Computed values

According to r²SCAN, TmMn2Ge2 in I4/mmm has a maximum sphere-projected spin moment ms without 4f moments of 3.46 μB. According to r2SCAN+U, Pr2NiZrO6 in P21/c has a maximum sphere-projected spin moment ms without 4f moments of 1.71 μB and an energy difference E_non-AM − EAM between the most stable non-altermagnetic and altermagnetic orders of -3.2 meV per magnetic atom.